[r2SCANh] PbBeO2 [P3121]: unit cell volume (12 atoms) = 148.0 Å³
[r²SCAN] RuCu [R-3m]: unit cell volume (hexagonal axes, 12 atoms) = 153.5 Å³, volume per atom = 12.79 Å³
[SevenNet-0+D3(BJ) (machine-learned potential)] ZrTiO4 [P2/c]: unit cell volume (12 atoms) = 157.3 Å³
[HSE] NbAl [P213]: unit cell volume (8 atoms) = 137.5 Å³, volume per atom = 17.18 Å³
[PET-MAD-S 1.6 (machine-learned potential)] Pb2BiSbTe5 [P1]: cell volume V (18 atoms) = 656.9 Å³, volume per atom = 36.49 Å³
[TM] RuMo2SiN2 [P4mm]: volume of the unit cell (Z = 1) = 68.06 Å³
[GGA-PBEsol] HfZr5Ga3N3 [Cm]: cell volume V = 376.3 Å³, number of atoms in the cell = 24
[HSE] Ca3GeF2 [Cmcm]: unit cell volume = 522.0 Å³, number of atoms in the cell = 24
[GGA-PBEsol] AlVO4 [Cmcm]: cell volume = 260.3 Å³, number of atoms in the cell = 24
[HSE] ZrTiV2Mo4N8 [C2/m]: cell volume V = 309.0 Å³, number of formula units Z = 2
[PET-OMAD-S+D3(BJ) (machine-learned potential)] CdCl2 [R-3m]: volume of the conventional unit cell (hexagonal axes, Z = 3) = 210.3 Å³, volume per atom = 23.37 Å³
[r2SCAN+rVV10] CsLi2BS3 [Pnma]: cell volume = 631.4 Å³, number of formula units Z = 4, volume per atom = 22.55 Å³
[r²SCAN] MgZr5Sb3 [P63/mcm]: volume of the conventional unit cell = 388.4 Å³, number of atoms in the cell = 18
[GGA-PBE] Ag6Sn5Se8 [P3m1]: unit-cell volume = 481.5 Å³, number of formula units Z = 1
[rVV10] Cr2WS2Se4 [Cm]: unit cell volume (18 atoms) = 355.5 Å³
[GGA-PBEsol] Ti2Ni4ZnAl [P-3m1]: cell volume = 102.8 Å³, number of atoms in the cell = 8
[GGA-PBE] IrCo2Ni [R-3m] (remark: not the ground state): unit cell volume (hexagonal axes) = 146.2 Å³, number of formula units Z = 3, volume per atom = 12.18 Å³
[rev-vdW-DF2] TiMo2NbSe8 [Pmm2]: unit cell volume (12 atoms) = 252.3 Å³
[r²SCAN] Al3In2GaP4As2 [Cm]: unit cell volume = 549.5 Å³, number of formula units Z = 2, volume per atom = 22.90 Å³
[r2SCAN+rVV10] Ca2Pd2In [C2/c]: unit cell volume (Z = 4) = 451.6 Å³, volume per atom = 22.58 Å³
[HSE] Fe7Si2O12 [C2/c]: cell volume V = 859.7 Å³, number of atoms in the cell = 84
[r²SCAN] NaYO2 [P63/mmc]: conventional cell volume = 112.1 Å³, number of atoms in the cell = 8
[r2SCAN+D3] delta′-LiAl3: cell volume (Z = 1) = 62.68 Å³
[EAM (force field)] Ti2MoCo6Ni3 [R3m]: cell volume (hexagonal axes, 36 atoms) = 445.7 Å³